Simulation summary

Cs2HgNiCl6 (Fm-3m) by r2SCAN+rVV10 => total spin moment 0.00 μB per formula unit
orthorhombic AgZn2BO4 (Pmn21) by DFT-r2SCAN => total spin moment 0.00 μB per formula unit
monoclinic AuSe (P21/c) by r2SCAN+D4 => total spin moment 0.00 μB per formula unit
BaRu2O6 (Amm2) by DFT-r2SCAN => total spin moment 0.00 μB per formula unit
tetragonal Mn3RuIn4Sn4 (P4) by DFT-PBEsol (remark: another spin order may be lower) => total spin moment 7.73 μB per formula unit
trigonal Ca3Mn2ZnP4 (P3m1) by r2SCAN+rVV10 => total spin moment 0.00 μB per formula unit
orthorhombic SrW4Ge (Pmma) by DFT-r2SCAN => total spin moment 0.00 μB per formula unit
monoclinic Cs4MgZn5Te8 (C2) by DFT-r2SCAN => total spin moment 0.00 μB per formula unit